First-principles data

InAu2Y3 (P4/mmm, #123) by r2SCAN meta-GGA -> ΔEf -0.82 eV atom⁻¹
Li2SrCrN3 (Pbca) by r2SCAN meta-GGA -> electron effective mass 4.30 m_0
SiO2(001) [P4_12_12] on monoclinic TaON(100) by r2SCAN+rVV10 with HSE06 band edges -> valence-band offset (SiO2 minus TaON) -1.62 eV, conduction-band offset (SiO2 minus TaON) 2.86 eV
half-Heusler MgLiSb, on the lattice of LiMgBi by GW (G0W0 from PBE) -> theoretical band-gap energy 1.82 eV
Y2Se3 (diyttrium triselenide) (Fddd, #70) by r2SCAN+rVV10 -> 1D u_rms(Y) at 0 K 0.041 Å, 1D u_rms(Se) at 0 K 0.043 Å
trigonal SiTe2(0001)/tetragonal Sr3SiO5(110) interface by r2SCAN+rVV10 (remark: this method failed a lab check: work of separation) -> work of separation 0.47 J/m^2
HfAs2O7 (C2/c) by r2SCAN meta-GGA -> cell volume per atom 14.0 Å3/atom
ordered In0.5Al0.5P (P-4m2, #115) by DD-r2SCANH with spin-orbit coupling -> smallest vertical gap relative to the band gap Eg, both from DD-r2SCANH 0.25 eV
Li2O (dilithium oxide) (Fm-3m, #225), at 300 K by r2SCAN meta-GGA -> wavenumber below which modes carry 50% of the heat in a polycrystal with 100 nm grains 265 cm-1, wavenumber below which modes carry 90% of the heat in a polycrystal with 100 nm grains 452 cm-1
SrCrAsO6 (P312) by r2SCAN+U -> spin splitting between the valence band edges 0.91 eV, opposite-spin CBM relative to the overall CBM 1.08 eV
SnMg3S4 (P4/mmm, #123) by r2SCAN meta-GGA -> lowest zone-centre optic mode frequency (negative when imaginary) 70.04 cm-1
CuHf10Sb5 (I422, #97) by r2SCAN meta-GGA -> resistivity–mean free path product along the worst axis 49.6 ×10⁻¹⁶ Ω m²